Calculated properties

[DFT-LDA] HfZr7C4As (R3m): unit cell volume (hexagonal axes, 39 atoms) = 661.8 Å³
[GGA-PBEsol] trigonal Zn₈SeTe₇ (P3m1, no. 156): volume of the conventional unit cell = 435.3 Å³, number of formula units Z = 1
[r²SCAN] tetragonal MgAg₂Se₄ (I4₁/a, no. 88): cell volume V = 629.1 Å³, number of atoms in the cell = 28, volume per atom = 22.47 Å³
[WC] Hf3N2O3 (Cmc21): unit-cell volume (32 atoms) = 443.5 Å³
[DFT-LDA] orthorhombic Rb₃AgF₄ (Immm, no. 71): volume of the conventional unit cell = 299.9 Å³, number of atoms in the cell = 16
[r²SCAN] hexagonal LaPdIn (P6̄2m, no. 189): unit cell volume (Z = 3) = 217.9 Å³
[r²SCAN] tetragonal TlCu₄S₃ (P4/mmm, no. 123): cell volume = 139.9 Å³, number of atoms in the cell = 8
[GGA-PBEsol] trigonal ordered Si₀.₅Ge₀.₅ (P3m1, no. 156): volume of the conventional unit cell = 257.9 Å³, number of atoms in the cell = 12